Computed values

Fm-3m KI(100) on Fm-3m RbI(100) | r2SCAN+rVV10 | work of separation 0.312 J/m² | shortest distance across 3.52 Å
Ru(10-11) (P63/mmc) covered by Cd(0001) (P63/mmc), fit 3 | r2SCAN+rVV10 | work of separation 2.80 J/m² | shortest distance across 2.69 Å | contact potential -1.16 eV
F-43m CdS(110) on I-43m Li3NbO4(110) | r2SCAN+rVV10 | work of separation 0.539 J/m² | shortest distance across 2.23 Å | interface dipole 0.843 eV
Ba2SnO4(001) (I4/mmm) covered by Al(100) (Fm-3m) | r2SCAN+rVV10 (remark: this method failed a lab check: work of separation) | work of separation 0.937 J/m²
La3TaO7(110) (Cmcm) covered by Xe(111) (Fm-3m) | r2SCAN+rVV10 | work of separation 0.201 J/m² | shortest distance across 3.34 Å | interface dipole -0.289 eV
YNi2(100) (Fd-3m) covered by YSi2(001) (I41/amd) | r2SCAN+rVV10 | work of separation 3.59 J/m² | shortest distance across 2.17 Å | contact potential 0.545 eV
MoSe2(0001) (P63/mmc) covered by BiPO4(0001) (P3121) | r2SCAN+rVV10 | work of separation 0.307 J/m² | shortest distance across 3.06 Å | interface dipole 0.0268 eV
Pnma Sr2Sn(001) on I41/amd TiO2(112) | r2SCAN+rVV10 | work of separation 1.10 J/m² | shortest distance across 2.37 Å | interface dipole -2.65 eV
R-3c Al2O3(0001) on P-3m1 Ge2As2Te5(0001) | r2SCAN+rVV10 | work of separation 0.496 J/m² | shortest distance across 2.92 Å | interface dipole 0.902 eV
As2Se3(010) (P21/c) covered by CsAu(110) (Pm-3m) | r2SCAN+rVV10 | work of separation 0.526 J/m² | shortest distance across 2.84 Å | interface dipole -1.24 eV
YB6(111)/NiAl(110) interface | r2SCAN+rVV10 | work of separation 1.94 J/m² | work of adhesion (at most twice the metal's surface energy) 1.94 J/m² | contact angle 92 degrees | spacing 1.66 Å
I-42d MgGeP2(001) on Pnma CaZrO3(010) | r2SCAN+rVV10 | work of separation 1.30 J/m² | shortest distance across 1.75 Å | interface dipole 3.09 eV